1. HgWCl6 [C2/m, No. 12]: r²SCAN+U+rVV10 formation energy -0.83 eV/atom
2. CsK3H4S4 [R3m, No. 160]: r²SCAN formation energy -0.90 eV/atom
3. V3MoSi2 [Cmmm, No. 65]: r²SCAN formation energy -0.36 eV/atom
4. potassium tetrabromopalladate(II) [P4/mmm, No. 123]: r²SCAN+rVV10 formation energy -1.32 eV/atom [measured: formation enthalpy = -938.1 kJ/mol (298 K)]